Compound	Symmetry	Method	Remark	Result
Al$_4$V$_2$O$_9$	P-3c1, No. 165	r2SCAN+U shifted to the HSE06 gap	-	calculated absorption threshold measured from the band-gap energy 0.26 eV; optical absorption edge at 10 μm⁻¹ (direct transitions only) 5.57 eV; direct optical absorption coefficient α at λ = 589 nm 0.00 per μm; ideal PCE at 0.5 μm absorber thickness (direct transitions only) 2.2 %
Ho2Se3	Fddd	r2SCAN+rVV10 shifted to the HSE06 gap	4f levels left out	calculated absorption threshold measured from the band-gap energy 0.77 eV; optical absorption edge at 10 μm⁻¹ (direct transitions only) 2.96 eV; direct optical absorption coefficient α at λ = 589 nm 0.00 per μm; ideal PCE at 0.5 μm absorber thickness (direct transitions only) 6.6 %
K$_4$Na$_2$BiAs	P-6m2, No. 187	r2SCAN+rVV10 shifted to the HSE06 gap	-	calculated absorption threshold measured from the band-gap energy 0.33 eV; optical absorption edge at 10 μm⁻¹ (direct transitions only) 1.93 eV; direct optical absorption coefficient α at λ = 589 nm 19 per μm; ideal PCE at 0.5 μm absorber thickness (direct transitions only) 10.9 %
La$_3$AmO$_7$	Cmcm, No. 63	r2SCAN shifted to the HSE06 gap	-	calculated absorption threshold measured from the band-gap energy 0.24 eV; optical absorption edge at 10 μm⁻¹ (direct transitions only) 4.07 eV; direct optical absorption coefficient α at λ = 589 nm 0.00 per μm; ideal PCE at 0.5 μm absorber thickness (direct transitions only) 7.4 %
KNaRhCl$_6$	P312, No. 149	r2SCAN+rVV10 shifted to the HSE06 gap	-	calculated absorption threshold measured from the band-gap energy 0.21 eV; optical absorption edge at 10 μm⁻¹ (direct transitions only) 1.53 eV; direct optical absorption coefficient α at λ = 589 nm 6.9 per μm; ideal PCE at 0.5 μm absorber thickness (direct transitions only) 25.2 %
Sr$_3$FeSbO$_7$	I4mm, No. 107	r2SCAN+U shifted to the HSE06 gap	-	calculated absorption threshold measured from the band-gap energy 1.04 eV; optical absorption edge at 10 μm⁻¹ (direct transitions only) 4.45 eV; direct optical absorption coefficient α at λ = 589 nm 0.00 per μm; ideal PCE at 0.5 μm absorber thickness (direct transitions only) 0.8 %
SrNdH$_5$	I4$_1$md, No. 109	r2SCAN shifted to the HSE06 gap	4f levels left out	calculated absorption threshold measured from the band-gap energy 1.69 eV; optical absorption edge at 10 μm⁻¹ (direct transitions only) 3.29 eV; direct optical absorption coefficient α at λ = 589 nm 0.0053 per μm; ideal PCE at 0.5 μm absorber thickness (direct transitions only) 1.5 %
Rb$_2$VTe$_3$	P-1, No. 2	r2SCAN+rVV10 shifted to the HSE06 gap	-	calculated absorption threshold measured from the band-gap energy 0.04 eV; optical absorption edge at 10 μm⁻¹ (direct transitions only) 1.93 eV; direct optical absorption coefficient α at λ = 589 nm 12 per μm; ideal PCE at 0.5 μm absorber thickness (direct transitions only) 28.3 %
Cs$_2$Mg$_2$BiP	P4mm, No. 99	r2SCAN shifted to the HSE06 gap+SOC	-	calculated absorption threshold measured from the band-gap energy 0.43 eV; optical absorption edge at 10 μm⁻¹ (direct transitions only) 2.48 eV; direct optical absorption coefficient α at λ = 589 nm 4.6 per μm; ideal PCE at 0.5 μm absorber thickness (direct transitions only) 20.5 %
P15H	P-1	r2SCAN+rVV10 shifted to the HSE06 gap	-	calculated absorption threshold measured from the band-gap energy 0.43 eV; optical absorption edge at 10 μm⁻¹ (direct transitions only) 2.82 eV; direct optical absorption coefficient α at λ = 589 nm 0.00 per μm; ideal PCE at 0.5 μm absorber thickness (direct transitions only) 9.9 %
KRhF$_6$	R-3, No. 148	r2SCAN shifted to the HSE06 gap	-	calculated absorption threshold measured from the band-gap energy 0.03 eV; optical absorption edge at 10 μm⁻¹ (direct transitions only) 2.09 eV; ideal PCE at 0.5 μm absorber thickness (direct transitions only) 7.9 %
USnSe$_3$	P2$_1$/m, No. 11	r2SCAN+rVV10 shifted to the HSE06 gap	-	calculated absorption threshold measured from the band-gap energy 0.13 eV; optical absorption edge at 10 μm⁻¹ (direct transitions only) 1.55 eV; direct optical absorption coefficient α at λ = 589 nm 15 per μm; ideal PCE at 0.5 μm absorber thickness (direct transitions only) 28.1 %
Cs$_2$PtI$_4$Br$_2$	I4/mmm, No. 139	r2SCAN+rVV10 shifted to the HSE06 gap	-	calculated absorption threshold measured from the band-gap energy 0.81 eV; optical absorption edge at 10 μm⁻¹ (direct transitions only) 2.30 eV; direct optical absorption coefficient α at λ = 589 nm 4.9 per μm; ideal PCE at 0.5 μm absorber thickness (direct transitions only) 12.2 %
C26H32F2S2	P-1	r2SCAN+rVV10 shifted to the HSE06 gap	-	calculated absorption threshold measured from the band-gap energy 0.00 eV; optical absorption edge at 10 μm⁻¹ (direct transitions only) 2.99 eV; direct optical absorption coefficient α at λ = 589 nm 0.00 per μm; ideal PCE at 0.5 μm absorber thickness (direct transitions only) 3.8 %
C12H11Cl2MnN5O	Cc	r2SCAN+rVV10 shifted to the HSE06 gap	-	calculated absorption threshold measured from the band-gap energy 0.51 eV; optical absorption edge at 10 μm⁻¹ (direct transitions only) 4.09 eV; direct optical absorption coefficient α at λ = 589 nm 0.00 per μm; ideal PCE at 0.5 μm absorber thickness (direct transitions only) 4.6 %
Ba$_6$Te$_3$Se$_2$S	C2/m, No. 12	r2SCAN+rVV10 shifted to the HSE06 gap	-	calculated absorption threshold measured from the band-gap energy 0.34 eV; optical absorption edge at 10 μm⁻¹ (direct transitions only) 2.98 eV; direct optical absorption coefficient α at λ = 589 nm 0.00 per μm; ideal PCE at 0.5 μm absorber thickness (direct transitions only) 7.6 %
ZnSiP	C2/m, No. 12	r2SCAN shifted to the HSE06 gap	-	calculated absorption threshold measured from the band-gap energy 0.80 eV; optical absorption edge at 10 μm⁻¹ (direct transitions only) 2.80 eV; direct optical absorption coefficient α at λ = 589 nm 2.9 per μm; ideal PCE at 0.5 μm absorber thickness (direct transitions only) 11.4 %
Na2MgHfTe4	P2/m	r2SCAN shifted to the HSE06 gap+SOC	-	calculated absorption threshold measured from the band-gap energy 0.03 eV; optical absorption edge at 10 μm⁻¹ (direct transitions only) 2.08 eV; direct optical absorption coefficient α at λ = 589 nm 11 per μm; ideal PCE at 0.5 μm absorber thickness (direct transitions only) 18.1 %
LaPtAlO6	P312	r2SCAN shifted to the HSE06 gap	-	calculated absorption threshold measured from the band-gap energy 0.00 eV; optical absorption edge at 10 μm⁻¹ (direct transitions only) 0.50 eV; direct optical absorption coefficient α at λ = 589 nm 26 per μm; ideal PCE at 0.5 μm absorber thickness (direct transitions only) 11.4 %
KNpI$_6$	C2/m, No. 12	r2SCAN+rVV10 shifted to the HSE06 gap	-	calculated absorption threshold measured from the band-gap energy 0.23 eV; optical absorption edge at 10 μm⁻¹ (direct transitions only) 1.28 eV; direct optical absorption coefficient α at λ = 589 nm 15 per μm; ideal PCE at 0.5 μm absorber thickness (direct transitions only) 7.8 %
BaCeNiS$_3$	Cmcm, No. 63	r2SCAN shifted to the HSE06 gap	-	calculated absorption threshold measured from the band-gap energy 0.23 eV; optical absorption edge at 10 μm⁻¹ (direct transitions only) 1.26 eV; direct optical absorption coefficient α at λ = 589 nm 24 per μm; ideal PCE at 0.5 μm absorber thickness (direct transitions only) 23.8 %
Al$_2$V$_4$O$_9$	C2/c, No. 15	r2SCAN+U shifted to the HSE06 gap	-	calculated absorption threshold measured from the band-gap energy 0.01 eV; optical absorption edge at 10 μm⁻¹ (direct transitions only) 2.67 eV; direct optical absorption coefficient α at λ = 589 nm 0.00 per μm; ideal PCE at 0.5 μm absorber thickness (direct transitions only) 15.6 %
Cu$_3$TeS$_3$Br	R3m, No. 160	r2SCAN shifted to the HSE06 gap	-	calculated absorption threshold measured from the band-gap energy 0.05 eV; optical absorption edge at 10 μm⁻¹ (direct transitions only) 2.44 eV; direct optical absorption coefficient α at λ = 589 nm 5.2 per μm; ideal PCE at 0.5 μm absorber thickness (direct transitions only) 22.1 %
K$_4$PH	C2/c, No. 15	r2SCAN+rVV10 shifted to the HSE06 gap	-	calculated absorption threshold measured from the band-gap energy 0.10 eV; optical absorption edge at 10 μm⁻¹ (direct transitions only) 1.48 eV; direct optical absorption coefficient α at λ = 589 nm 20 per μm; ideal PCE at 0.5 μm absorber thickness (direct transitions only) 29.7 %